{"formula": "gamma-Fe", "case": "-1.5% uniaxial strain along [110], other dimensions held", "xc": "PBEsol+DMFT", "electronic specific-heat coefficient γ [mJ/(mol K²)]": 19.40, "experiment": "unstrained Fe (phase not stated): Sommerfeld coefficient = 5 mJ/(mol K²) (1 to 20 K)"}
{"formula": "Hf2FeN", "sg": "P63/mmc", "case": "on the lattice of Hf2GaN", "xc": "PBEsol+DMFT", "electronic specific-heat coefficient γ [mJ/(mol K²)]": 14.600}